{"formula": "orthorhombic Ag₃ZrCl₈", "sg": "C222", "xc": "r2SCAN+rVV10", "V/N [Å3/atom]": 24.9}
{"formula": "orthorhombic Al₃B₄P₅As₂", "sg": "Imm2", "xc": "PET-OMAD-S+D3(BJ) (machine-learned potential)", "remark": "without LO-TO splitting", "maximum zone-center phonon frequency (no LO-TO splitting) [cm⁻¹]": 732}
{"formula": "orthorhombic AlB₃N₂As₂", "sg": "Cmm2", "xc": "LDA", "density of states N(E) averaged over approximately EF ± 0.4 eV [states/eV per atom]": 0.223, "Γ-point frequency of the computational cell's topmost phonon branch [cm⁻¹]": 855.5}
{"formula": "orthorhombic Mg₆GaBi", "sg": "Amm2", "xc": "r²SCAN", "hyperbolic window width [eV]": 0.00, "⟨ε2^inter⟩ (800–2500 nm)": 74}
{"formula": "K8BaSe6", "sg": "I-42m", "xc": "r2SCAN+rVV10", "real part ε1 of the complex permittivity for 633 nm light": 2.8, "imaginary part of the dielectric constant at a wavelength of 633 nm": 0.08}
{"formula": "tetragonal Ca₄BiSbN", "sg": "I4mm", "xc": "r2SCAN+rVV10", "enthalpy of formation [eV atom⁻¹]": -1.16}
{"formula": "rhombohedral Mn₂Fe₃Si", "sg": "R3̄m", "xc": "r²SCAN", "total magnetic moment per atom [μB per atom]": 0.00}
{"formula": "orthorhombic potassium monophosphide", "sg": "P2₁2₁2₁", "xc": "r2SCAN+rVV10", "average QTAIM charge of K [e]": 0.76, "average QTAIM charge of P [e]": -0.76}
{"formula": "rhombohedral Ti₂FeNiSb₂", "sg": "R3m", "xc": "r²SCAN", "remark": "signs depend on the cell's orientation", "piezoelectric coefficient d15 [pC/N]": 9.9, "piezoelectric coefficient d22 [pC/N]": 8.7, "piezoelectric coefficient d31 [pC/N]": 4.4, "piezoelectric coefficient d33 [pC/N]": -7.5}
{"formula": "orthorhombic BaVO₃Cl", "sg": "Pnma", "case": "T/K = 600", "xc": "r²SCAN", "κL [W/(m K)]": 1.4, "lattice thermal conductivity κl in the absence of isotopic disorder [W/(m K)]": 1.4, "phonon thermal conductivity κph in grains of size 100 nm [W/(m K)]": 1.3, "lattice heat diffusivity [mm²/s]": 0.63, "CV [MJ/(m³ K)]": 2.26, "heat-capacity-weighted anharmonic phonon linewidth as a percentage of frequency": 6.2}
{"formula": "tetragonal Ba₂Sr₅Bi₃O₂", "sg": "I4/mmm", "xc": "r2SCAN+rVV10", "barium 5d density of states at the Fermi energy per eV per barium atom": 1.26, "strontium 4d density of states at the Fermi energy per eV per strontium atom": 0.22, "bismuth 6s density of states at the Fermi energy per eV per bismuth atom": 0.013, "bismuth 6p density of states at the Fermi energy per eV per bismuth atom": 0.047, "oxygen 2p density of states at the Fermi energy per eV per oxygen atom": 0.010}
{"formula": "Ta₄N₅(001) [I4/m]/boron(011̄2) [R3̄m] junction", "xc": "r2SCAN+rVV10", "remark": "this method failed a lab check: work of separation", "work of separation [J m⁻²]": 2.75}
{"formula": "tetragonal Na₃WO₄", "sg": "I4̄2m", "xc": "TM", "remark": "doubtful: a missing or small moment may come from starting with too little spin, or none", "density of states N(E) averaged over approximately EF ± 0.2 eV [states/eV per atom]": 0.452}
{"formula": "cubic aluminum nitride", "sg": "Fm3̄m", "case": "silicon on the nitrogen site (Si_{N}), growth conditions giving the lowest defect formation energy", "xc": "r2SCAN with HSE06 band edges", "remark": "further charges may be stable", "formation energy in the +3 charge state with the Fermi level at the valence band maximum [eV]": 4.40, "formation energy in the +2 charge state with the Fermi level at the valence band maximum [eV]": 5.74, "formation energy in the +1 charge state with the Fermi level at the valence band maximum [eV]": 7.40, "formation energy in the 0 charge state with the Fermi level at the valence band maximum [eV]": 9.46, "formation energy in the -1 charge state with the Fermi level at the valence band maximum [eV]": 11.93}
{"formula": "tetragonal Zr₄TaIn₃", "sg": "I4/mmm", "xc": "r²SCAN", "average QTAIM atomic volume of Zr [Å^3]": 17.6, "average QTAIM atomic volume of Ta [Å^3]": 25.3, "average QTAIM atomic volume of In [Å^3]": 25.6}
{"formula": "NaCeCu2Cl8", "sg": "P-1", "xc": "HSE", "computed band-gap energy [eV]": 0.81}
{"formula": "rhombohedral RbNdS₂ (112̄0)", "sg": "R3̄m", "case": "t_film = 4.1 Å", "xc": "PBEsol+SOC", "surface EA [eV]": 3.66}
{"formula": "orthorhombic Ti₃Te", "sg": "Cmcm", "xc": "LDA", "remark": "doubtful: it includes the strain energy of another functional's geometry", "enthalpy of formation [eV atom⁻¹]": -0.35}
{"formula": "hydrogenated amorphous silicon, with 10% H", "case": "vacant hydrogen site (Va_{H})", "xc": "HSE", "remark": "this method failed its lab check in oxides; a learned potential made the glass", "site-to-site standard deviation of the ε(+1/0) transition level relative to the valence band maximum [eV]": 0.14, "site-to-site standard deviation of the ε(0/-1) transition level relative to the valence band maximum [eV]": 0.18}
{"formula": "tetragonal NiPdZn₂", "sg": "P4/mmm", "xc": "r²SCAN", "bulk modulus B [GPa]": 164}
{"formula": "orthorhombic BaZn(CN₂)₂", "sg": "Pbca", "xc": "r²SCAN", "mass density [g/cc]": 3.84, "formation energy with respect to competing phases [meV per atom]": -40, "cohesive energy [eV atom⁻¹]": 5.32}
{"formula": "hexagonal LaAl₃C₃", "sg": "P6₃/mmc", "xc": "r²SCAN", "density of states N(E) averaged over approximately EF ± 0.4 eV [states/eV per atom]": 0.156}
{"formula": "trigonal K₃ScSb₂O₆", "sg": "P3̄m1", "xc": "r²SCAN", "rms thermal displacement of O atoms parallel to c at 298 K [Å]": 0.123, "298 K rms displacement ⟨u_⊥c²⟩^(1/2) of oxygen atoms [Å]": 0.109}
{"formula": "tetragonal La₂Cu₃Ga₄Sn", "sg": "P4̄m2", "case": "tin-119 Mössbauer spectra", "xc": "r²SCAN", "Sn Mössbauer shift δ (w.r.t. CaSnO₃ or SnO₂) [mm/s]": 1.76, "quadrupole splitting ΔEQ of Sn [mm/s]": 0.77, "Vzz at the Sn nucleus [×10²¹ V/m²]": -9.33, "ηQ(Sn)": 0.00}